We ran r2SCAN on ThCo2Sn2 (P4/nmm, no. 129) and found that its single-crystal elastic constant C11 is 161 GPa, its single-crystal elastic constant C12 is 68.8 GPa, its single-crystal elastic constant C13 is 81.9 GPa, its single-crystal elastic constant C33 is 145 GPa, its single-crystal elastic constant C44 is 34.1 GPa and its single-crystal elastic constant C66 is 50.9 GPa.
We ran Stillinger-Weber (force field) on HgCd2S2Te (P3m1, no. 156) and found that its frequency of the lowest Γ-point optical mode (negative values denote imaginary frequencies) is 27.55 cm^-1.